crystal  symmetry  method  volume [A^3/atom]
YMo3(BO3)4  No. 155  r²SCAN+U  11.0